First-principles data

We ran HSE06+D3(BJ) on Lu2Br5 in P21/m (-3% [010] uniaxial strain) (remark: doubtful: the average over energy may be far from the value at the Fermi level itself, and can even change the other way) and found that its N(E) within ~0.4 eV of E_F is 0.325 states/eV per atom.